DFT results

LiCuMnTeO<sub>6</sub> (No. 1) / r2SCAN+U / ΔE<sub>f</sub> -1.51 eV per atom
Pt<sub>2</sub>Cu<sub>2</sub>Al (No. 139) / r2SCAN / ΔE<sub>f</sub> -0.57 eV per atom
CsRbK<sub>4</sub>O<sub>3</sub> (No. 40) / r2SCAN / ΔE<sub>f</sub> -1.12 eV per atom
Li<sub>12</sub>Cu<sub>5</sub>Al<sub>3</sub> (No. 25) / PBE / ΔE<sub>f</sub> -0.12 eV per atom